DFT results

| formula | system | theory | remark | result | expt. |
|---|---|---|---|---|---|
| wurtzite CdS | - | PBEsol | doubtful | lattice thermal conductivity perpendicular to the c axis at 300 K 14.33 W m-1 K-1 | thermal conductivity 14 W/(m K) (greenockite, in the basal plane) |
| 3R-CuGaO2 | +1.2% uniaxial strain along [0001] | PBEsol | doubtful | lattice thermal conductivity perpendicular to the c axis at 300 K 21.02 W m-1 K-1; κL,c(300 K) 41.23 W m-1 K-1 | - |